Mg2BiH (space group Pnma)
functional: DFT (r2SCAN)
electron mass (along b): 0.23 m_e
electron mass (along a): 0.42 m_e
electron mass (along c): 0.44 m_e

Mg3ZnO4 (space group Cmmm), interstitial H, in the growth that favours it most
functional: r²SCAN with HSE06 band edges
formation energy with Fermi level in mid gap: 1.92 eV

Eu2Ge (001) surface (space group No. 62), outermost layer Eu, subsurface Ge
functional: DFT (r2SCAN)
work function: 2.71 eV

Cu2MgSiSeS3 (space group Cm), Mn on Mg's site, in the growth that favours it most
functional: r²SCAN with HSE06 band edges
formation energy with Fermi level at valence band top (charge -1): 2.63 eV
formation energy with Fermi level at valence band top (charge -2): 5.87 eV

HgF (space group I4/mmm)
functional: r²SCAN+D3(BJ)
remark: doubtful: two programs disagree under rev-vdW-DF2
theoretical band gap: 1.49 eV

Pd2AuZn6 (space group No. 189)
functional: DFT (r2SCAN)
unscreened plasma energy of free electrons: 7.05 eV
least unscreened plasma energy over polarisations: 5.68 eV
lowest plasmon: 10.86 eV
plasmonic quality −ε1/ε2 at 633 nm: 1.9
sunlight absorbed by an opaque piece: 24 %
daylight through a 10 nm film: 37 %

YbAuSb, (10-10) film, about 8 Å thick
functional: DFT (r2SCAN)
remark: 4f levels left out
electron affinity: 4.41 eV

gold(III) phosphate (space group No. 82), on the lattice of AuAsO4
functional: HSE06+BSE
binding energy of the lowest direct exciton: 1.473 eV
energy of the lowest bright exciton: 1.785 eV

NaCl-type chromium monocarbide, -1.6% biaxial strain in the (110) plane
functional: PET-OMat-S (machine-learned potential)
volume: 8.2 Å³/atom

nickel metaphosphate (space group No. 12)
functional: vdW-DF
remark: doubtful: it includes the strain energy of another functional's geometry
formation energy: -1.59 eV/atom

La3Cu4Zn4 (space group No. 71)
functional: DFT (r2SCAN)
colour CIELAB (L*): 82
colour CIELAB (a*): 0.00
colour CIELAB (b*): 4
colour CIELAB (C*): 4

skutterudite Co2Ge3S3 (11-20) surface, outermost layer Ge2S2, subsurface Co4Ge2S2, from the bulk band edges
functional: DFT (r2SCAN)
surface ionization energy: 4.87 eV